MgNiSi3 (Cmmm)
functional: DFT-r2SCAN
plasma frequency: 4.80 eV
r.m.s. Fermi speed: 7.76 ×10⁵ m/s
resistivity–mean free path product (ρλ): 17.6 ×10⁻¹⁶ Ω m²
minimum plasma energy ħω_p: 2.22 eV
maximum plasma frequency: 5.85 eV
product of resistivity and electron mean free path along the most favourable axis: 12.2 ×10⁻¹⁶ Ω m²

VPd2Cu2 (C2/m)
functional: DFT-r2SCAN
plasma frequency: 1.75 eV
r.m.s. Fermi speed: 2.20 ×10⁵ m/s
resistivity–mean free path product (ρλ): 39.8 ×10⁻¹⁶ Ω m²
minimum plasma energy ħω_p: 1.55 eV
maximum plasma frequency: 2.02 eV
product of resistivity and electron mean free path along the most favourable axis: 32.3 ×10⁻¹⁶ Ω m²